{"compound": "ZnGa2S4", "space_group": "I-42m", "method": "r²SCAN", "volume of the conventional unit cell [Å³]": 291.1, "number of formula units Z": 2}
{"compound": "RbNaZnS2", "space_group": "C2/c, #15", "method": "GGA-PBEsol", "volume of the conventional unit cell (Z = 4) [Å³]": 499.3}
{"compound": "wurtzite MgSe", "space_group": "P63mc", "method": "GGA-PBEsol", "volume of the conventional unit cell (4 atoms) [Å³]": 104.6}
{"compound": "SmTiGe", "space_group": "P4/nmm, #129", "method": "r²SCAN", "volume of the conventional unit cell (Z = 2) [Å³]": 132.0, "volume per atom [Å³]": 22.00}
{"compound": "CrFeAl2", "space_group": "Fm-3m", "method": "r²SCAN", "volume of the conventional unit cell (Z = 4) [Å³]": 205.6}
{"compound": "LuGa2AlO6", "space_group": "R3, #146", "method": "GGA-PBEsol", "volume of the conventional unit cell (hexagonal axes, 30 atoms) [Å³]": 303.7}
{"compound": "Rb4HClBr2", "space_group": "P2/m, #10", "method": "HSE", "volume of the conventional unit cell [Å³]": 301.9, "number of formula units Z": 1}
{"compound": "SrAs2O6", "space_group": "P-31m, #162", "method": "r²SCAN", "volume of the conventional unit cell [Å³]": 112.2, "number of atoms in the cell": 9, "volume per atom [Å³]": 12.47}
{"compound": "Na12Mg2W3O17", "space_group": "P-1", "method": "r²SCAN+rVV10", "volume of the conventional unit cell [Å³]": 380.5, "number of formula units Z": 1}
{"compound": "LuSc3N4", "space_group": "P-6m2", "method": "GGA-PBEsol", "volume of the conventional unit cell (Z = 1) [Å³]": 110.2}
{"compound": "Fe2Rh3Cu", "space_group": "P-3m1, #164", "method": "r²SCAN", "volume of the conventional unit cell [Å³]": 157.9, "number of formula units Z": 2}
{"compound": "BaSI", "space_group": "C2/m, #12", "method": "BEEF-vdW", "volume of the conventional unit cell (12 atoms) [Å³]": 464.2}